First-principles data

Q: What does PBEsol give for RaPtCl6 in No. 166 (+1.5% biaxial strain in the (0001) plane, other dimensions held)?
A: The lowest photon energy hν with α ≥ 10 μm⁻¹ is 2.333 eV, the spectral reflectance at 589 nm is 22.73 %, the 589 nm refractive index is 2.807, the k (589 nm) is 0.194, the 193 nm refractive index is 1.885 and the k (193 nm) is 0.310.

Q: What does r2SCAN give for LiAgCrO4 in I-4 (+3.6% uniaxial strain along [001], other dimensions held)?
A: The lowest photon energy hν with α ≥ 10 μm⁻¹ is 2.019 eV, the spectral reflectance at 589 nm is 28.16 %, the 589 nm refractive index is 3.086, the k (589 nm) is 0.699, the 193 nm refractive index is 1.776 and the k (193 nm) is 0.870.